rock-salt MgSe (Fm-3m)
functional: derived from AMSET without the carriers' screening of phonons (r²SCAN's bands fitted to HSE06's, with spin-orbit coupling), and from the phonons' Boltzmann equation (r²SCAN+rVV10)
dimensionless figure of merit at 600 K, optimized over hole concentration, with the phonon thermal conductivity scaled from 300 K: 0.091